First-principles data

formula, space group, system, method, electronic heat capacity coefficient γ [mJ/(mol K²)]
hexagonal Nb3V3Ge2Si, P-62m, pressurized to 5 GPa, PBEsol+DMFT, 43.974
tetragonal Co5Cr2V, I4/mmm, -, PBEsol+DMFT, 31.952
tetragonal AlV3, P4/mmm, -, PBEsol+DMFT, 8.444
tetragonal InFe2Hf3(110), P4/mmm, 12.9-Å-thick slab, PBEsol+DMFT, 11.136
TaV2Ni6Zn3, Cmmm, -, PBEsol+DMFT, 23.80
DyFe3B2, P6/mmm, +2.25% shear strain between [11-20] and [0001], PBEsol+DMFT, 27.966
D019 Co3Mo, -, uniaxial [1-100] strain of -2%, PBEsol+DMFT, 17.840
tetragonal Ag4Nb, I4/m, (001) in-plane biaxial strain of -2%, PBEsol+DMFT, 15.185
Heusler TiCo2Al, Fm-3m, "+3.6% biaxial strain in the (001) plane, other dimensions held", PBEsol+DMFT, 19.948
monoclinic NbP2 (niobium diphosphide), C2/m, -, PBEsol+DMFT, 0.297
trigonal TiHf3Se7Te, P3m1, -, PBEsol+DMFT, 3.60
tetragonal RuTa, P4/mmm, -, PBEsol+DMFT, 4.986
orthorhombic AuPd2Ni2, Pmmm, superlattice with 1/1 periodicity, PBEsol+DMFT, 57.30
tetragonal AlW4Mo5, P4/mmm, -, PBEsol+DMFT, 18.69
1T-VTe2, P-3m1, "+1% uniaxial strain along [0001], other dimensions held", PBEsol+DMFT, 15.555
ScRhCuAu, Pmmm, -, PBEsol+DMFT, 1.232
tetragonal Al8Cu2Ni2Pt3Co, I4mm, -, PBEsol+DMFT, 24.11
tetragonal CoCaSb2, P4/nmm, pressurized to 6 GPa, PBEsol+DMFT, 13.784
tetragonal HfVCN, I-4m2, -, PBEsol+DMFT, 6.084
ZrNbBi, Fmmm, -, PBEsol+DMFT, 4.089
cubic perovskite BaNbO3, Pm-3m, "+1% biaxial strain in the (111) plane, other dimensions held", PBEsol+DMFT, 4.700
orthorhombic Mn2MgNAs, Cmcm, -, PBEsol+DMFT, 28.985
cubic AlNiCo2, Fm-3m, uniaxial [111] strain of +0.8%, PBEsol+DMFT, 52.36
SrCo2As2, I4/mmm, -, PBEsol+DMFT, 26.730